First-principles data

crystal, symmetry, system, functional, E(α = 1 μm⁻¹) [eV]
In₂AlN₃, Cmc2₁, "gap: G0W0, wavelength: 589, thickness: 500", "r2SCAN with independent particles and G0W0's gap, where absorption reaches 1 per μm", 2.28